Ba$_2$GeBi$_2$ (#14)
functional: HSE06 hybrid DFT
computed least direct gap: 0.65 eV
computed band gap with spin-orbit coupling: 0.29 eV
computed least direct gap with spin-orbit coupling: 0.47 eV

trigonal LiNbO$_3$
functional: vdW-DF-cx
computed least direct gap: 3.54 eV
measured: smallest direct gap = 3.9 eV (single crystal, 298 K, direct transition)